* Zn<sub>4</sub>STe<sub>3</sub> (Amm2, orthorhombic): Stillinger-Weber (force field) unit cell volume 417.5 Å³, number of formula units Z 2, volume per atom 26.09 Å³
* zinc-blende gallium arsenide: revPBE unit cell volume 195.8 Å³, number of atoms in the cell 8, volume per atom 24.48 Å³
* Ru<sub>2</sub>ZnAl<sub>3</sub> (Cmmm, orthorhombic): DFT (PBEsol) unit-cell volume (Z = 2) 161.6 Å³
* Pd<sub>2</sub>AuAgSn<sub>4</sub> (P-3m1, trigonal): DFT (r2SCAN) unit cell volume 171.2 Å³, number of formula units Z 1, volume per atom 21.40 Å³
* wurtzite zinc sulfide: PET-MAD-S 1.6 (machine-learned potential) unit cell volume (Z = 2) 78.43 Å³
* PbSi<sub>6</sub>C<sub>7</sub> (I-4m2, tetragonal): GFN1-xTB (tight binding) volume of the unit cell 335.5 Å³, number of formula units Z 2
* BaNb<sub>2</sub>O<sub>6</sub> (barium metaniobate) (Pbam, orthorhombic): hybrid DFT (HSE06) volume of the conventional unit cell 248.8 Å³, number of atoms in the cell 18
* Al<sub>4</sub>SnC<sub>2</sub>Se (P-6m2, hexagonal): optB86b-vdW unit-cell volume (Z = 1) 113.8 Å³
* Nb6VW2 (C2/m): DFT (r2SCAN) unit-cell volume (18 atoms) 304.9 Å³
* R-niobium pentoxide: DFT (r2SCAN) unit cell volume 196.3 Å³, number of atoms in the cell 14, volume per atom 14.02 Å³
* HYO2 (Pmn21): PET-OMAD-S (machine-learned potential) cell volume V (8 atoms) 89.91 Å³
* WTa<sub>3</sub>Se<sub>4</sub>Te<sub>4</sub> (P3m1, trigonal): r²SCAN+rVV10 cell volume V 290.9 Å³, number of formula units Z 1, volume per atom 24.24 Å³
* Ca<sub>4</sub>CdF<sub>10</sub> (R-3m, rhombohedral): DFT (r2SCAN) unit cell volume (hexagonal axes) 600.3 Å³, number of atoms in the cell 45, volume per atom 13.34 Å³
* FeMoI<sub>5</sub> (Cmme, orthorhombic): DFT (r2SCAN) volume of the conventional unit cell (Z = 4) 1166 Å³, volume per atom 41.63 Å³
* LaMgSi (I4<sub>1</sub>md, tetragonal): DFT (PBEsol) cell volume V 296.4 Å³, number of formula units Z 4
* TaNi2Al (Fm-3m): MACE-MPA-0 (machine-learned potential) unit cell volume 213.0 Å³, number of formula units Z 4, volume per atom 13.31 Å³